Calculated properties

crystal, space group, theory, result
Al3PBi2, P3m1, r²SCAN+D3(BJ)-ATM, volume of the conventional unit cell (6 atoms) 165.5 Å³; volume per atom 27.58 Å³
tetragonal AgCd₂BO₄, "I4̄2m, #121", WC, volume of the conventional unit cell (16 atoms) 199.2 Å³